Computed values

- La2(HPO3)3·2H2O in P-1: r2SCAN single-axis rms displacement u_rms (La, 0 K) 0.036 Å, single-axis rms displacement u_rms (H, 0 K) 0.148 Å, single-axis rms displacement u_rms (P, 0 K) 0.046 Å, single-axis rms displacement u_rms (O, 0 K) 0.069 Å